DFT results

* NiPd3In8 (space group Pm-3m): MACE-MPA-0 (machine-learned potential) volume of the conventional unit cell (Z = 1) 264.6 Å³
* tetragonal silver orthothiophosphate (space group I-42m): DFT-LDA volume of the conventional unit cell (16 atoms) 326.2 Å³
* cubic PtCuSi (space group F-43m): r2SCAN meta-GGA volume of the conventional unit cell (Z = 4) 187.3 Å³, volume per atom 15.61 Å³
* hexagonal Zr6MoTe2 (space group P-62m): r2SCAN+rVV10 volume of the conventional unit cell 196.7 Å³, number of formula units Z 1, volume per atom 21.85 Å³
* monoclinic KBaGeSi3 (space group P21): r2SCAN meta-GGA volume of the conventional unit cell (Z = 2) 306.4 Å³
* tetragonal GdPd2Bi (space group I4/mmm): r2SCAN meta-GGA volume of the conventional unit cell (8 atoms) 166.1 Å³, volume per atom 20.76 Å³
* Li2AgSb (space group Fm-3m): r2SCAN+rVV10 volume of the conventional unit cell (16 atoms) 276.2 Å³
* La2ScS3 (space group Immm): DFT (PBEsol) volume of the conventional unit cell (Z = 2) 264.3 Å³, volume per atom 22.03 Å³